Simulation summary

Compound; Space group; System; Theory; Remark; Result
Ir12Co2Ni; I4/m; -; PBEsol+DMFT; -; "maximum PM-phase persistent d-shell moment 0.627 μ_B; largest unscreened (instantaneous) d-shell local moment 1.604 μ_B; quasiparticle mass renormalisation 1.311"
KO₃; I4/mcm; -; DFT-r2SCAN; -; "maximum atomic magnetic moment μ_max 0.30 μ_B; saturation magnetization 0.00 T; lowest energy among non-FM spin configurations, referenced to FM -2 meV per magnetic atom"
Ti₃Fe₄Ga; P4/mmm; -; DFT-r2SCAN; -; atomic volume 13.4 Å3/atom
BiSc₆S₄; Cmcm; -; DFT-r2SCAN; -; atomic volume 19.7 Å3/atom
Pt2IrO6; C2/m; -; r2SCAN+rVV10; -; "in-plane electron effective mass 2.5 m₀; electron DOS mass mde 4.7 m₀; effective DOS Nc (T = 300 K) 2.6e+20 per cm³; energy offset of the next same-spin conduction band 1.30 eV; hole effective mass 2.6 m₀; effective hole mass in the layer plane 1.8 m₀"
Ta₆Cu₈Be₁₅; Fm-3m; -; DFT-r2SCAN; -; "density ρ 9.22 g/cm³; energy relative to competing phases -45 meV atom⁻¹; cohesive energy (E_coh) 4.92 eV/atom; density of states at the Fermi level 0.19 per eV per atom"
MgAl2O4 spinel; Fd-3m; at 300 K; DFT-r2SCAN; -; "percentage ratio of third-order to harmonic forces under classical thermal sampling 12; percent of heat-carrying phonon scattering due to four-phonon processes 3; coherence contribution to lattice thermal conductivity in percent 3"
cubic Ba2BiTaO6; Fm-3m; -; DFT-HSE06; -; "electronic dielectric constant 4.75; refraction index 2.18; optical anisotropy Δn 0.000; below-bandgap Fresnel reflectance 0.138; electronic dipole polarizability 21.1 Å³ per formula unit"
HoAsO4; I41/amd; Ce on Ho's site; r2SCAN with HSE06 band edges; 4f levels left out; "trap level Et − Ev (0/+1) 3.22 eV; trap depth Ec − Et (0/+1) 2.85 eV; trap level Et − Ev (-2/0) 5.40 eV; trap depth Ec − Et (-2/0) 0.67 eV; trap level Et − Ev (-3/-2) 5.99 eV; trap depth Ec − Et (-3/-2) 0.08 eV"
Mg9Si5; P63/m; (0001) surface, ending in Mg3Si over Si; DFT-r2SCAN; -; half the trace of the surface stress tensor (tensile positive) -0.7 N/m
Cu2CrS4; P-42m; +2% biaxial strain in the (001) plane; SCAN0; -; calculated energy gap 2.06 eV
LaAlO₃; P-1; -; r2SCAN + SOC; -; "spin splitting ΔEVB 0.00 meV; valence-band spin-splitting coefficient α 0.00 eV Å; energy separation of the spin-split conduction bands 0.00 meV; coefficient α of the linear-in-k spin splitting in the conduction band 0.00 eV Å"